Simulation summary

Task: estimate the r2SCAN result for Ti2ZrHfSi4Ge4 [P2].
Answer: cell volume V 192.5 Å³, number of formula units Z 1 and volume per atom 16.04 Å³

Q: What does PET-OMat-S (machine-learned potential) give for MnCo2Ni [P4/mmm]?
A: The cell volume V (Z = 1) is 44.52 Å³.